First-principles data

When LaCoCuAl5 (Imm2) is calculated with r2SCAN, the elastic constant (C11) is 183 GPa, the elastic constant (C12) is 66.3 GPa, the elastic constant (C13) is 41.8 GPa, the elastic constant (C22) is 184 GPa, the elastic constant (C23) is 72.1 GPa and the elastic constant (C33) is 158 GPa. We ran r2SCAN on PdIrY2Si4 (No. 38) and found that its elastic constant (C11) is 197 GPa, its elastic constant (C12) is 79.1 GPa, its elastic constant (C13) is 125 GPa, its elastic constant (C22) is 182 GPa, its elastic constant (C23) is 105 GPa and its elastic constant (C33) is 216 GPa. When MoSn3F9 (No. 9) is calculated with r²SCAN+U, the elastic constant (C44) is 3.0 GPa, the elastic constant (C55) is 14.0 GPa, the elastic constant (C66) is 14.2 GPa, the elastic constant (C15) is 0.8 GPa, the elastic constant (C25) is 3.2 GPa and the elastic constant (C35) is 0.4 GPa. When CsVO(SO4)2 (P21/c) is calculated with r2SCAN, the elastic constant (C44) is 25.6 GPa, the elastic constant (C55) is 12.2 GPa, the elastic constant (C66) is 7.7 GPa, the elastic constant (C15) is -1.7 GPa, the elastic constant (C25) is 1.0 GPa and the elastic constant (C35) is 0.1 GPa. When RhCuNa2O4 (No. 10) is calculated with r2SCAN, the elastic constant (C44) is 87.3 GPa, the elastic constant (C55) is 69.2 GPa, the elastic constant (C66) is 58.5 GPa, the elastic constant (C15) is -4.5 GPa, the elastic constant (C25) is 1.2 GPa and the elastic constant (C35) is -18.4 GPa. We ran r2SCAN on HfPd4Al3 (R-3m) and found that its elastic constant (C11) is 233 GPa, its elastic constant (C12) is 135 GPa, its elastic constant (C13) is 138 GPa, its elastic constant (C33) is 219 GPa, its elastic constant (C44) is 40.2 GPa and its elastic constant (C14) is -27.2 GPa. When V3Mo2 (R-3m) is calculated with r2SCAN, the elastic constant (C11) is 317 GPa, the elastic constant (C12) is 175 GPa, the elastic constant (C13) is 191 GPa, the elastic constant (C33) is 278 GPa, the elastic constant (C44) is 95.5 GPa and the elastic constant (C14) is 29.5 GPa. When VMgB14 (No. 74) is calculated with r2SCAN, the elastic constant (C44) is 146 GPa, the elastic constant (C55) is 231 GPa and the elastic constant (C66) is 179 GPa. We ran r²SCAN+rVV10 on C20H36BrCuN4 (No. 119) and found that its elastic constant (C11) is 20.3 GPa, its elastic constant (C12) is 11.5 GPa, its elastic constant (C13) is 7.0 GPa, its elastic constant (C33) is 15.6 GPa, its elastic constant (C44) is 3.0 GPa and its elastic constant (C66) is 6.1 GPa. When Co2SrSbF8 (No. 2) is calculated with r²SCAN+U, the elastic constant (C11) is 96.9 GPa, the elastic constant (C12) is 44.0 GPa, the elastic constant (C13) is 52.6 GPa, the elastic constant (C22) is 113 GPa, the elastic constant (C23) is 36.4 GPa and the elastic constant (C33) is 100 GPa. We ran r2SCAN on RhSiTe (No. 14) and found that its elastic constant (C44) is 71.9 GPa, its elastic constant (C55) is 68.7 GPa, its elastic constant (C66) is 93.6 GPa, its elastic constant (C15) is 7.0 GPa, its elastic constant (C25) is -15.4 GPa and its elastic constant (C35) is -28.1 GPa. We ran r2SCAN on calcium metavanadate (CaV2O6) (No. 12) and found that its elastic constant (C11) is 96.7 GPa, its elastic constant (C12) is 57.8 GPa, its elastic constant (C13) is 33.5 GPa, its elastic constant (C22) is 217 GPa, its elastic constant (C23) is 46.5 GPa and its elastic constant (C33) is 104 GPa. When WIn2Ba3O9 (No. 164) is calculated with r2SCAN, the elastic constant (C11) is 243 GPa, the elastic constant (C12) is 92.0 GPa, the elastic constant (C13) is 89.1 GPa, the elastic constant (C33) is 256 GPa, the elastic constant (C44) is 74.5 GPa and the elastic constant (C14) is 2.7 GPa. We ran r²SCAN+U on Mn2ZnBaF8 (No. 10) and found that its elastic constant (C11) is 51.6 GPa, its elastic constant (C12) is 47.9 GPa, its elastic constant (C13) is 42.3 GPa, its elastic constant (C22) is 129 GPa, its elastic constant (C23) is 41.5 GPa and its elastic constant (C33) is 85.3 GPa. We ran r2SCAN on CaB4S7 (Pmn21) and found that its elastic constant (C11) is 114 GPa, its elastic constant (C12) is 26.0 GPa, its elastic constant (C13) is 24.4 GPa, its elastic constant (C22) is 147 GPa, its elastic constant (C23) is 11.0 GPa and its elastic constant (C33) is 153 GPa. When AlPtSm (No. 62) is calculated with r2SCAN, the elastic constant (C44) is 60.0 GPa, the elastic constant (C55) is 22.0 GPa and the elastic constant (C66) is 33.5 GPa. We ran r²SCAN+rVV10 on lanthanum chromium triantimonide (LaCrSb3) (No. 57) and found that its elastic constant (C11) is 118 GPa, its elastic constant (C12) is 35.9 GPa, its elastic constant (C13) is 41.5 GPa, its elastic constant (C22) is 117 GPa, its elastic constant (C23) is 53.7 GPa and its elastic constant (C33) is 104 GPa. When Mo4Al (I4/m) is calculated with r2SCAN, the elastic constant (C16) is 7.1 GPa. When K3VO8C (No. 8) is calculated with r2SCAN, the elastic constant (C46) is -0.4 GPa. When Ga4IrRh2Ru (No. 166) is calculated with r2SCAN, the elastic constant (C11) is 354 GPa, the elastic constant (C12) is 160 GPa, the elastic constant (C13) is 164 GPa, the elastic constant (C33) is 349 GPa, the elastic constant (C44) is 101 GPa and the elastic constant (C14) is 5.4 GPa. We ran r²SCAN+rVV10 on C7H12Li2O11S (No. 2) and found that its elastic constant (C24) is -3.9 GPa, its elastic constant (C25) is -3.2 GPa, its elastic constant (C26) is 14.5 GPa, its elastic constant (C34) is 2.0 GPa, its elastic constant (C35) is -4.3 GPa and its elastic constant (C36) is 0.7 GPa. We ran r2SCAN on InSbP4O14 (No. 33) and found that its elastic constant (C11) is 131 GPa, its elastic constant (C12) is 21.2 GPa, its elastic constant (C13) is 22.2 GPa, its elastic constant (C22) is 167 GPa, its elastic constant (C23) is 22.2 GPa and its elastic constant (C33) is 146 GPa. We ran r2SCAN on ScMn3Rh3P4 (P-6m2) and found that its elastic constant (C11) is 251 GPa, its elastic constant (C12) is 76.8 GPa, its elastic constant (C13) is 90.4 GPa, its elastic constant (C33) is 241 GPa and its elastic constant (C44) is 84.6 GPa. We ran r²SCAN+rVV10 on CuSr2O2Br2 (No. 139) and found that its elastic constant (C11) is 140 GPa, its elastic constant (C12) is 60.4 GPa, its elastic constant (C13) is 26.3 GPa, its elastic constant (C33) is 30.3 GPa, its elastic constant (C44) is 28.1 GPa and its elastic constant (C66) is 66.6 GPa. When Zr4YS8 (No. 166) is calculated with r2SCAN, the elastic constant (C11) is 147 GPa, the elastic constant (C12) is 33.6 GPa, the elastic constant (C13) is 33.8 GPa, the elastic constant (C33) is 78.6 GPa, the elastic constant (C44) is 37.0 GPa and the elastic constant (C14) is -12.9 GPa. When CaSc2Ag3 (P4/mmm) is calculated with r2SCAN, the elastic constant (C11) is 97.2 GPa, the elastic constant (C12) is 51.5 GPa, the elastic constant (C13) is 50.8 GPa, the elastic constant (C33) is 105 GPa, the elastic constant (C44) is 28.2 GPa and the elastic constant (C66) is 36.8 GPa. When GaAu2Sr6 (No. 69) is calculated with r²SCAN+rVV10, the elastic constant (C11) is 47.7 GPa, the elastic constant (C12) is 12.9 GPa, the elastic constant (C13) is 20.6 GPa, the elastic constant (C22) is 37.2 GPa, the elastic constant (C23) is 12.6 GPa and the elastic constant (C33) is 47.7 GPa. When Zn3NiY2 (No. 25) is calculated with r2SCAN, the elastic constant (C11) is 81.5 GPa, the elastic constant (C12) is 64.2 GPa, the elastic constant (C13) is 57.7 GPa, the elastic constant (C22) is 129 GPa, the elastic constant (C23) is 75.9 GPa and the elastic constant (C33) is 131 GPa. We ran r²SCAN+rVV10 on Ti3CrTe8 (No. 166) and found that its elastic constant (C11) is 69.6 GPa, its elastic constant (C12) is 21.3 GPa, its elastic constant (C13) is 18.1 GPa, its elastic constant (C33) is 30.7 GPa, its elastic constant (C44) is 7.2 GPa and its elastic constant (C14) is 0.3 GPa. We ran r2SCAN on Ag2Pt2La3Ge4 (No. 71) and found that its elastic constant (C11) is 123 GPa, its elastic constant (C12) is 61.7 GPa, its elastic constant (C13) is 69.8 GPa, its elastic constant (C22) is 165 GPa, its elastic constant (C23) is 91.8 GPa and its elastic constant (C33) is 156 GPa. We ran r²SCAN+U on trititanium pentoxide (Ti3O5) (No. 12) and found that its elastic constant (C44) is 66.0 GPa, its elastic constant (C55) is 85.5 GPa, its elastic constant (C66) is 45.0 GPa, its elastic constant (C15) is -1.3 GPa, its elastic constant (C25) is 13.4 GPa and its elastic constant (C35) is 52.9 GPa. We ran r2SCAN on Ni4CaSi4 (No. 87) and found that its elastic constant (C16) is 16.7 GPa.